{"formula": "gamma-germanium nitride", "sg": "Fd-3m", "case": "T = 600 K", "xc": "r2SCAN", "cubic forces at classical thermal displacements percent of harmonic": 16, "four phonon percent of heat carrying phonons scattering": 5, "tunnelling percent of conductivity": 3}
{"formula": "CaMg3Se4", "sg": "Cm", "case": "at 3 GPa", "xc": "PET-OMat-S (machine-learned potential)", "volume [Å³ per atom]": 25.3}
{"formula": "Ir2CuAl4", "sg": "R-3m", "case": "(10-11) surface, 10.8 Å film", "xc": "LDA", "density of states within about 0.2 eV of the Fermi level [states/eV per atom]": 0.387}
{"formula": "Cd(SH)2", "sg": "P-1", "xc": "r²SCAN+rVV10 shifted to the HSE06 gap", "onset of direct absorption at 1 per μm [eV]": 3.53, "calculated onset above band gap [eV]": 0.06, "onset of direct absorption at 10 per μm [eV]": 4.58, "direct absorption at 589 nm [per μm]": 0.00, "efficiency of an ideal solar cell 0.5 μm thick by direct absorption [%]": 1.1}
{"formula": "Ba3Au4", "sg": "Cmcm", "xc": "r2SCAN", "nearest neighbours (Au–Au) [Å]": 3.05, "nearest neighbours (Ba–Au) [Å]": 3.30}
{"formula": "Sc5Bi4Te", "sg": "I4/m", "xc": "r²SCAN+rVV10", "calculated band gap [eV]": 0.00}
{"formula": "BaPtIn4", "sg": "Cmcm", "xc": "r2SCAN", "electrons per atom (filled shells, Ba 5p)": 5.9, "band centre from the Fermi level (filled shells, Ba 5p) [eV]": -13.54, "electrons per atom (filled shells, Pt 5d)": 9.1, "band centre from the Fermi level (filled shells, Pt 5d) [eV]": -3.33, "electrons per atom (filled shells, In 5s)": 1.3, "band centre from the Fermi level (filled shells, In 5s) [eV]": -5.24}
{"formula": "Hf3ZrN2", "sg": "P-3m1", "xc": "r2SCAN", "quadrupole coupling size (Zr) [MHz]": 2.65, "highest NQR line (Zr) [MHz]": 0.796}
{"formula": "Ti8N", "sg": "P42/mnm", "xc": "PET-OMat-S (machine-learned potential)", "volume [Å³ per atom]": 15.7}
{"formula": "wurtzite BeO", "sg": "P63mc", "case": "B on Be's site next to a vacancy of O", "xc": "PBE0", "remark": "B_Be–v_O(-3) can rearrange into a lower defect; B_Be–v_O can rearrange into a lower defect", "binding energy (positive if they attract) (B_Be(-3) + v_O(0) → B_Be–v_O(-3)) [eV]": 2.28}
{"formula": "Heusler ScPd2In (110)", "sg": "Fm-3m", "case": "9.2 Å thick layer", "xc": "vdW-DF3-opt1", "calculated band gap [eV]": 0.00}
{"formula": "Cu2MnAsO6", "sg": "P1", "xc": "r²SCAN+U", "magnetisation [T]": 0.46}
{"formula": "LaMg2Ir", "sg": "Cmcm", "xc": "r2SCAN", "remark": "metallic, and in good metals electrons carry most of the heat", "bulk over shear modulus": 2.45, "longitudinal sound speed [km/s]": 3.76, "transverse sound speed [km/s]": 1.94, "mean sound speed [km/s]": 2.17, "Debye temperature [K]": 227, "minimum lattice thermal conductivity [W/(m K)]": 0.53}
{"formula": "Fe3Ni4", "sg": "I4/mmm", "xc": "r²SCAN + spin-orbit coupling", "spin magnetisation [T]": 1.70}
{"formula": "NbMn2Al5", "sg": "I4/mmm", "xc": "r2SCAN", "reflectance (450 nm) [%]": 51, "reflectance (550 nm) [%]": 52, "reflectance (633 nm) [%]": 54, "reflectance (650 nm) [%]": 55}
{"formula": "TiZr2N", "sg": "Immm", "case": "lattice fixed to that of HfZr2N", "xc": "PBEsol", "density of states within about 0.2 eV of the Fermi level [states/eV per atom]": 0.690, "mean Fermi velocity [10⁵ m/s]": 3.025}